Crystal  Space group  System  Method  Remark  Result
trigonal indium(II) sulfide (InS)  No. 164  -  r2SCAN+D3(BJ)  -  elastic constant C33 30.78 GPa; elastic constant C44 10.81 GPa; polycrystalline Poisson's ratio ν (Hill average) 0.259
monoclinic Dy2O3  C2/m  Dy vacancy, site 4i at 0.19 0 0.14, in the growth that favours it most  r2SCAN with HSE06 band edges  -  E_form (EF at midgap) 1.23 eV
InGa4P2Sb3  R3m  at 4 GPa  r²SCAN  -  atomic volume 25.0 Å^3/atom
tetragonal Pb2CrO4  No. 139  -  GGA-PBEsol  without LO-TO splitting  ω_max(Γ) 515 cm⁻¹